Simulation summary

Compound & Space group & Functional & Result \\
\hline
Ag5 Al6 & C2/m, no. 12 & r²SCAN & elastic tensor component C11 162 GPa; elastic tensor component C12 66.5 GPa; elastic tensor component C13 80.1 GPa; elastic tensor component C22 164 GPa; elastic tensor component C23 79.4 GPa; elastic tensor component C33 140 GPa \\
Co3 F14 Na5 & P2₁/c, no. 14 & r²SCAN+U & elastic tensor component C44 28.7 GPa; elastic tensor component C55 23.1 GPa; elastic tensor component C66 23.3 GPa; elastic tensor component C15 -3.4 GPa; elastic tensor component C25 -5.9 GPa; elastic tensor component C35 -3.7 GPa \\
Al3 Mn2 V3 & Immm, no. 71 & r²SCAN & elastic tensor component C11 229 GPa; elastic tensor component C12 12.4 GPa; elastic tensor component C13 88.5 GPa; elastic tensor component C22 247 GPa; elastic tensor component C23 75.4 GPa; elastic tensor component C33 155 GPa \\
Ag5(AsO4)Se & P4/nmm & r²SCAN & elastic tensor component C11 83.9 GPa; elastic tensor component C12 51.1 GPa; elastic tensor component C13 55.7 GPa; elastic tensor component C33 90.5 GPa; elastic tensor component C44 21.8 GPa; elastic tensor component C66 27.1 GPa \\